Calculated properties

tetragonal La2CoPtGa4Al8 (space group No. 139); DFT (PBEsol); cell volume: 579.5 Å³; number of atoms in the cell: 32
tetragonal TiMo2 (space group No. 139); EAM (force field); cell volume (Z = 2): 96.47 Å³; volume per atom: 16.08 Å³